Computed values

Formula	Functional	Remark	Result
cubic AlP(100)/orthorhombic La3TaO7(100) junction, lattice match 2	r²SCAN+rVV10	-	work of interfacial separation 2.45 J/m²; shortest distance across the interface 1.84 Å
orthorhombic Ni3B(011)/rock-salt NdN(100) junction	r²SCAN+rVV10	this method failed a lab check: work of separation	work of interfacial separation 2.58 J/m²
bcc Cr(110)/C15 MgCu2(110) junction	r²SCAN+rVV10	-	work of interfacial separation 3.74 J/m²; shortest distance across the interface 2.35 Å; Φ(Cr) − Φ(MgCu2) 0.973 eV
orthorhombic AgCuS(100)/rhombohedral TlErS2(0001) junction	r²SCAN+rVV10	-	work of interfacial separation 0.47 J/m²; shortest distance across the interface 2.52 Å; interfacial dipole energy 1.06 eV